Calculated properties

NiFeV4O12 (C2) / r2SCAN+U / elastic constant (C46) 3.8 GPa
YAgSn2 (P4/mmm) / r2SCAN meta-GGA / colour CIELAB (L*) 84 / colour CIELAB (a*) 1 / colour CIELAB (b*) 3 / colour CIELAB (C*) 3
K2PtAs2 (Cmcm) / r2SCAN+rVV10 / bulk over shear modulus 1.91 / longitudinal sound speed 2.95 km/s / transverse sound speed 1.64 km/s / mean sound speed 1.82 km/s / Debye temperature 180 K / minimum lattice thermal conductivity 0.38 W/(m K)
V3Mo3Ge2 (R32) / r2SCAN meta-GGA / absorption of a small sphere in water (400 to 700 nm) 8.4 μm²/μm³ / absorption of a small sphere in water (700 to 1350 nm) 3.0 μm²/μm³
Rb2Ga2Sb2Se (C2/m) / r2SCAN+rVV10 / computed least direct gap 0.49 eV / computed band gap with spin-orbit coupling 0.16 eV
TiTa2Rh5 (Pbam) / r2SCAN meta-GGA / field gradient Vzz (Ti) 2.56 ×10²¹ V/m² / field gradient's asymmetry (Ti) 0.58 / quadrupole coupling size (Ti) 15.3 MHz / highest NQR line (Ti) 3.16 MHz / field gradient Vzz (Ta) -3.28 ×10²¹ V/m² / field gradient's asymmetry (Ta) 0.14
PdAg6Au2In3 (P3m1) / MACE-MPA-0 (machine-learned potential) (remark: without LO-TO splitting) / top optical phonon 135 cm⁻¹
Ca2OCl2 (P21/c) / HSE06 hybrid DFT / computed least direct gap 5.78 eV
Sc2Cr4Si3C3 (C2/c) / r2SCAN meta-GGA / elastic constant (C44) 87.9 GPa / elastic constant (C55) 90.6 GPa / elastic constant (C66) 124 GPa / elastic constant (C15) -0.7 GPa / elastic constant (C25) -0.6 GPa / elastic constant (C35) -4.7 GPa
F-43m GaP(111)B/F-43m AlP(111)A, lattice match 3 / r2SCAN+rVV10 with HSE06 band edges / valence offset (film less substrate) 0.689 eV / conduction offset (film less substrate) 0.637 eV [observed: the interface of AlP with GaP (zincblende): valence band offset = 0.55 eV (GaP's edge is the higher)]
CuGa2AsSe2 (I-4m2) / r2SCAN meta-GGA / density 5.45 g/cm³ / energy above competing phases 12 meV/atom / cohesive energy 3.44 eV/atom
Bi4ZnO9 (P2/c) / r2SCAN meta-GGA / energy above hull 64 meV/atom / cohesive energy 3.70 eV/atom / density 8.61 g/cm³ / formation energy with spin-orbit coupling -0.977 eV/atom